First-principles data

We ran rVV10 on melilite-type Sr₂CdGe₂OS₆ and found that its cell volume is 591.4 Å³ and its number of atoms in the cell is 24.
When CaCdSi [Cmcm] is calculated with HSE06, the cell volume (Z = 4) is 285.0 Å³.
When SnGe [P-3m1] is calculated with PET-MAD-S 1.6 (machine-learned potential), the cell volume is 232.6 Å³ and the number of formula units Z is 4.
We ran PBEsol on NaPH2 [Imm2] and found that its cell volume is 119.3 Å³ and its number of atoms in the cell is 8.